{"compound": "SrRh4As12", "space_group": "Im-3", "method": "r²SCAN", "R(450 nm) [%]": 52, "R(550 nm) [%]": 49, "R(633 nm) [%]": 46, "R(650 nm) [%]": 45}